First-principles data

CsCl-type thulium monoantimonide was studied in r2SCAN+rVV10, where its ħω_p (intraband, unscreened) equals 4.43 eV, its energy of the lowest-lying plasmon equals 15.67 eV, its total solar absorptance of an opaque surface equals 45 %, its daylight transmittance of a 10 nm film equals 44 % and its mean interband ε″ (800–2500 nm) equals 28.

BaLaAg10 (Pmmm, no. 47) was studied in r²SCAN, where its ħω_p (intraband, unscreened) equals 4.26 eV, its minimum principal-axis bare plasma energy ħω_p,min equals 3.08 eV, its energy of the lowest-lying plasmon equals 3.26 eV, its spectral width of the transmission window above the plasmon equals 0.00 eV, its plasmonic quality factor −ε1/ε2 at 633 nm equals 1.0 and its total solar absorptance of an opaque surface equals 29 %.

SrPt2InSi (P4/nmm, no. 129) was studied in r²SCAN, where its ħω_p (intraband, unscreened) equals 4.89 eV, its minimum principal-axis bare plasma energy ħω_p,min equals 4.35 eV, its energy of the lowest-lying plasmon equals 13.70 eV, its plasmonic quality factor −ε1/ε2 at 633 nm equals 0.75, its total solar absorptance of an opaque surface equals 34 % and its daylight transmittance of a 10 nm film equals 37 %.

Er3NiAl3Ge2 (P-62m, no. 189) was studied in r²SCAN, where its ħω_p (intraband, unscreened) equals 3.29 eV, its minimum principal-axis bare plasma energy ħω_p,min equals 2.86 eV, its energy of the lowest-lying plasmon equals 15.78 eV, its total solar absorptance of an opaque surface equals 49 %, its daylight transmittance of a 10 nm film equals 23 % and its spectral width of the hyperbolic regime equals 0.03 eV.